First-principles data

According to rVV10, AuHS [Aem2] has a volume of the conventional unit cell of 222.8 Å³ and a number of formula units Z of 4. At the PBEsol+D3 level, InGaAlN₃ [P3m1, no. 156] shows a volume of the conventional unit cell of 148.5 Å³, a number of formula units Z of 2 and a volume per atom of 12.38 Å³. At the r2SCAN meta-GGA level, BiCu₃S₃ [R3̄, no. 148] shows a volume of the conventional unit cell (hexagonal axes) of 779.5 Å³ and a number of formula units Z of 6. According to r²SCAN+rVV10, La₆AlSb₂ [P6̄2m, no. 189] has a volume of the conventional unit cell (9 atoms) of 300.2 Å³. According to r2SCAN meta-GGA, Cu7Zn2Ga2 [Imm2] has a volume of the conventional unit cell (Z = 2) of 280.5 Å³ and a volume per atom of 12.75 Å³. According to r²SCAN+U, V₄O₇F₆ [R3, no. 146] has a volume of the conventional unit cell (hexagonal axes, 51 atoms) of 715.0 Å³. At the GGA-PBE level, GaAl₂As₃ [P3m1, no. 156] shows a volume of the conventional unit cell (6 atoms) of 141.7 Å³ and a volume per atom of 23.62 Å³. According to GGA-PBEsol, Hf3N4 [I-43d] has a volume of the conventional unit cell (28 atoms) of 423.0 Å³. At the rVV10 level, Ga₂TeSe [Pm, no. 6] shows a volume of the conventional unit cell of 229.4 Å³, a number of formula units Z of 2 and a volume per atom of 28.68 Å³. At the GGA-PBEsol level, YNi2B2C [I4/mmm] shows a volume of the conventional unit cell (12 atoms) of 126.6 Å³ and a volume per atom of 10.55 Å³. According to HSE06 hybrid DFT, Zn3In2O6 [R3m] has a volume of the conventional unit cell (hexagonal axes, Z = 3) of 421.3 Å³. At the r2SCAN meta-GGA level, TaSi₂ [I4/mmm, no. 139] shows a volume of the conventional unit cell of 87.00 Å³ and a number of atoms in the cell of 6. According to GGA-PBEsol, Hf₂Au₃Li [P4mm, no. 99] has a volume of the conventional unit cell (6 atoms) of 105.5 Å³ and a volume per atom of 17.58 Å³. At the r2SCAN meta-GGA level, Ba2Ag3In2 [Cmcm] shows a volume of the conventional unit cell of 808.6 Å³ and a number of atoms in the cell of 28. At the MACE-MPA-0 (machine-learned potential) level, Ag₃SbTe₄ [C2/m, no. 12] shows a volume of the conventional unit cell of 439.0 Å³ and a number of atoms in the cell of 16. At the r2SCAN meta-GGA level, Cs₂InGaH₄ [P2₁/m, no. 11] shows a volume of the conventional unit cell of 392.3 Å³ and a number of formula units Z of 2. According to rVV10, C₄H₇BrClNS₂ [Cc, no. 9] has a volume of the conventional unit cell (64 atoms) of 822.3 Å³ and a volume per atom of 12.85 Å³. At the vdW-DF2 level, cubic V₃Si shows a volume of the conventional unit cell of 108.6 Å³ and a number of formula units Z of 2. According to GGA-PBEsol, CuInSn [P63mc] has a volume of the conventional unit cell of 126.6 Å³ and a number of formula units Z of 2. According to HSE06 hybrid DFT, Zr₂Ti₃WC₆ [P4/mmm, no. 123] has a volume of the conventional unit cell of 132.1 Å³, a number of formula units Z of 1 and a volume per atom of 11.01 Å³. At the r2SCAN meta-GGA level, Mg3In4Ga2 [C2/c] shows a volume of the conventional unit cell of 810.4 Å³ and a number of formula units Z of 4. According to GGA-PBE, AgCr₂Te₄ [Fd3̄m, no. 227] has a volume of the conventional unit cell (Z = 8) of 1521 Å³. According to WC, CsGaAsH [P3m1] has a volume of the conventional unit cell (4 atoms) of 96.41 Å³. According to PET-OMat-S (machine-learned potential), PtPd4InGe [P4/mmm] has a volume of the conventional unit cell (7 atoms) of 116.5 Å³. According to GGA-PBE, FePt2In [P4/mmm] has a volume of the conventional unit cell of 64.00 Å³ and a number of formula units Z of 1. According to r2SCAN meta-GGA, TaVSi [P4/nmm, no. 129] has a volume of the conventional unit cell (Z = 2) of 87.07 Å³ and a volume per atom of 14.51 Å³. According to r²SCAN+rVV10, Rb₃AgSn₄ [Pmmn, no. 59] has a volume of the conventional unit cell of 619.5 Å³ and a number of formula units Z of 2. According to r²SCAN+rVV10, Li₂Ti₈O₁₇ [C2/m, no. 12] has a volume of the conventional unit cell (54 atoms) of 686.9 Å³ and a volume per atom of 12.72 Å³. At the r2SCAN meta-GGA level, Ra₂BaUO₆ [P1̄, no. 2] shows a volume of the conventional unit cell (Z = 2) of 422.4 Å³ and a volume per atom of 21.12 Å³. According to GGA-PBEsol, Sr₂ZrPbO₆ [R3, no. 146] has a volume of the conventional unit cell (hexagonal axes, Z = 3) of 426.6 Å³. At the HSE06 hybrid DFT level, Mn2FePtNi4Pd4 [P1] shows a volume of the conventional unit cell (12 atoms) of 167.6 Å³. According to MACE-MPA-0 (machine-learned potential), SnSi₄Ge₅ [Imm2, no. 44] has a volume of the conventional unit cell of 461.8 Å³ and a number of formula units Z of 2.